DFT results

1. P42/mnm Bi2MgO6(110) on Fd-3m Si(110): r²SCAN+rVV10 W$_{sep}$ 4.35 J/m2, shortest nearest-neighbor distance across the interface 1.60 Å
2. RhMg$_{2}$Sc$_{2}$ (I4/mmm): r²SCAN heat of formation -0.45 eV atom⁻¹
3. Al$_{5}$C$_{4}$ (R3m), treated as non-magnetic: r²SCAN heat of formation -0.06 eV atom⁻¹
4. Ac4N2S3 (C2/m): GGA-PBEsol frequency of the lowest Γ-point optical mode (negative values denote imaginary frequencies) 61.95 cm-1
5. parkerite (Bi$_{2}$Ni$_{3}$S$_{2}$), (001) surface, treated as non-magnetic: r²SCAN specific surface energy 0.25 J/m2
6. InCa$_{3}$O$_{4}$ (Pm$\bar{3}$m): r²SCAN heat of formation -2.67 eV atom⁻¹
7. VLi$_{2}$O$_{2}$ (P$\bar{3}$m1): r²SCAN+U magnetization M 0.00 μB per atom
8. Ga$_{4}$Mg$_{3}$O$_{9}$ (Cmm2): HSE06 calculated band-gap energy 3.48 eV
9. Au$_{2}$ZrHf (P4mm), neutral O interstitial, calculated in a cell of 32 atoms: r²SCAN DOS near E$_{F}$ (about ±0.4 eV) 0.454 states/eV per atom
10. Y$_{6}$MnSi$_{2}$S$_{14}$ (#143), (10$\bar{1}$0) facet, S termination above S and Y, from the bulk band edges: r²SCAN surface electron affinity χ 3.87 eV
11. BeCd$_{4}$S$_{5}$ (I$\bar{4}$): r²SCAN peak center of the strongest Raman line 318 cm-1, area percentage of the strongest Raman peak 32, absolute Raman scattering efficiency of the strongest line 330 ×10⁻⁹ per cm per sr, combined scattering efficiency of all Raman-active modes 1000 ×10⁻⁹ per cm per sr, mean optical dielectric constant 5.45
12. β-ZrBaP$_{2}$O$_{8}$: HSE06 calculated band-gap energy 5.76 eV